First-principles data

At the r²SCAN level, Cu2FeGeS4 (Pmn21) shows a m_e* of 13.00 m_0. At the HSE06 level, ordered SnS₀.₂₅Se₀.₅Te₀.₂₅ (No. 160) (remark: doubtful: the cells may differ in a second way, such as a distortion that only some of them made, so their differences needn't come from the stated change) shows a m_e* of 0.19 m_0. According to r²SCAN, Li₈GeO₆ (No. 185) has a m_e* of 0.64 m_0. According to HSE06, Fr₂MgH₄ (No. 139) has a m_e* of 0.38 m_0. According to r²SCAN+D3(BJ), C6H6In2F2O4 (P-1) has a m_e* of 0.97 m_0. According to r²SCAN+rVV10, Rb₂NaEuCl₆ (No. 225) has a m_e* of 6.10 m_0. According to r²SCAN+rVV10, RbCaInCl₆ (No. 163) has a m_e* of 1.10 m_0. At the r²SCAN+U level, MgV₃O₈ (No. 14) shows a m_e* of 5.50 m_0.